DFT results

Calculations on tetragonal OsAl2 [I4/mmm, #139] with LAK yield a conventional cell volume of 83.52 Å³ and a number of atoms in the cell of 6.
With DFT-r2SCAN, we obtain for W3CP2 [R32] a conventional cell volume (hexagonal axes) of 236.6 Å³, a number of formula units Z of 3 and a volume per atom of 13.14 Å³.
Calculations on defect chalcopyrite CdGa2Se4 [I-4] with r2SCAN+rVV10 yield a conventional cell volume (14 atoms) of 357.1 Å³ and a volume per atom of 25.51 Å³.
Calculations on U2BeN [Cmcm] with DFT-r2SCAN yield a conventional cell volume of 260.3 Å³, a number of formula units Z of 4 and a volume per atom of 16.27 Å³.